Q: What does r²SCAN+rVV10 give for a film of Cmc2_1 Bi2SiO5 (100) on Pa-3 PtP2 (110)?
A: The work of separation (WoS) is 1.91 J/m^2 and the shortest distance across the interface is 1.54 Å.

Task: estimate the r²SCAN+rVV10 result for a film of I-42d AgInSe2 (101) on Fm-3m Mg2Si (110).
Answer: work of separation (WoS) 1.00 J/m^2, shortest distance across the interface 2.39 Å and interface dipole 0.82 eV